Computed values

1. melt-quenched amorphous Si0.5Al0.24Sc0.17Y0.09O1.085N0.443: r2SCAN (remark: a learned potential made the glass) ΔE_form -2.575 eV/atom
2. melt-quenched amorphous Ge20Si20S60: r2SCAN+D3 (remark: a learned potential made the glass) ΔE_form -0.464 eV/atom
3. melt-quenched amorphous 95.3SiO2·4.7Y2O3: r2SCAN (remark: a learned potential made the glass) ΔE_form -2.974 eV/atom
4. melt-quenched amorphous 47.1La2O3·52.9SiO2: r2SCAN (remark: a learned potential made the glass) ΔE_form -3.474 eV/atom